SrAgGe3 in I4mm
functional: r2SCAN
unit cell volume (10 atoms): 219.8 Å³
volume per atom: 21.98 Å³

hexagonal Hf3GeN2 in P63/mmc
functional: r2SCAN
unit cell volume: 166.9 Å³
number of formula units Z: 2
volume per atom: 13.91 Å³

orthorhombic CoRu6Mo in Cmm2
functional: PBEsol
unit cell volume (16 atoms): 210.6 Å³
volume per atom: 13.16 Å³

hexagonal CsSb4O6I in P6/mmm
functional: optB86b-vdW
unit cell volume: 282.4 Å³
number of formula units Z: 1

Zr2Ir2GaAl in P-6m2
functional: AM05
remark: doubtful: it relaxed to a cell whose proportions differ from the given one's by over 8%
unit cell volume: 98.27 Å³
number of atoms in the cell: 6

ScAlN2 in I-42d
functional: r2SCAN
unit cell volume: 197.0 Å³
number of atoms in the cell: 16

tetragonal ZrSrO2Te in P4mm
functional: PET-OMAD-S (machine-learned potential)
unit cell volume: 104.2 Å³
number of formula units Z: 1
volume per atom: 20.84 Å³

orthorhombic Ta8N13 in Amm2
functional: r2SCAN
unit cell volume: 540.5 Å³
number of atoms in the cell: 42

cubic SrBaSi in F-43m
functional: PBEsol
unit cell volume (12 atoms): 460.7 Å³

trigonal ordered Ga0.5Al0.5Sb in P3m1
functional: r²SCAN+D4
unit cell volume: 115.5 Å³
number of atoms in the cell: 4
volume per atom: 28.87 Å³

orthorhombic CdNiGe8 in C222
functional: PET-OMat-S (machine-learned potential)
unit cell volume (20 atoms): 380.9 Å³

KAgC2 in P4/mmm
functional: r²SCAN+rVV10
unit cell volume (Z = 1): 93.08 Å³
volume per atom: 23.27 Å³

orthorhombic InOF in Fddd
functional: r²SCAN+rVV10
unit cell volume (Z = 16): 600.5 Å³
volume per atom: 12.51 Å³

trigonal Au9Pt2PdTa8Ti12C16 in P-3m1
functional: r2SCAN
unit cell volume: 619.2 Å³
number of formula units Z: 1

cubic AlY3O in Pm-3m
functional: HISS
unit cell volume: 104.7 Å³
number of formula units Z: 1

orthorhombic SnZrLi6 in Amm2
functional: r2SCAN
unit cell volume (Z = 2): 316.6 Å³
volume per atom: 19.79 Å³

LuTaO4 in P2/c
functional: MACE-MPA-0 (machine-learned potential)
unit cell volume (Z = 2): 151.5 Å³

Heusler SnTiPd2
functional: BEEF-vdW
unit cell volume: 274.7 Å³
number of atoms in the cell: 16

cubic Mn3V3C in Fd-3m
functional: PBEsol
unit cell volume (112 atoms): 1217 Å³
volume per atom: 10.87 Å³

Na3As in Pm-3m
functional: HSE06
unit cell volume (Z = 1): 177.3 Å³

cubic HfCs2Br6
functional: r2SCAN
unit cell volume: 1322 Å³
number of atoms in the cell: 36
volume per atom: 36.72 Å³

hexagonal InPd5 in P-6m2
functional: r2SCAN
unit cell volume: 95.98 Å³
number of atoms in the cell: 6

trigonal GaIn2As3 in P3m1
functional: MACE-MPA-0 (machine-learned potential)
unit cell volume (12 atoms): 333.5 Å³
volume per atom: 27.79 Å³

tetragonal NiCu5Sb2 in I4/mmm
functional: MACE-MPA-0 (machine-learned potential)
unit cell volume: 231.5 Å³
number of atoms in the cell: 16
volume per atom: 14.47 Å³

tetragonal AuPt5 in P4/mmm
functional: SevenNet-0 (machine-learned potential)
unit cell volume (Z = 1): 96.16 Å³
volume per atom: 16.03 Å³

orthorhombic La2PTe in Pmmn
functional: PBEsol
unit cell volume (8 atoms): 236.9 Å³

orthorhombic ordered Hf0.5Ti0.5Si2 in Amm2
functional: PBEsol
unit cell volume (12 atoms): 180.0 Å³

rhombohedral GaSc3O6 in R-3
functional: PBE0
unit cell volume (hexagonal axes, 60 atoms): 679.8 Å³

monoclinic Pd3MgP in P21/c
functional: r2SCAN
unit cell volume: 314.8 Å³
number of formula units Z: 4

AgInSeTe in R3m
functional: PBEsol
unit cell volume (hexagonal axes, 12 atoms): 365.3 Å³

ZrNbSi2P2 in P4mm
functional: PBEsol
unit cell volume: 94.27 Å³
number of formula units Z: 1
volume per atom: 15.71 Å³

monoclinic SbS2 in C2/m
functional: rev-vdW-DF2
unit cell volume (24 atoms): 561.8 Å³